Calculated properties

r²SCAN, quasi-harmonic to first order run on orthorhombic Zn2SrO3 [#36] finished: Grüneisen γ (300 K, r²SCAN) = 0.77, αV BT (300 K, r²SCAN) = 1.85 MPa/K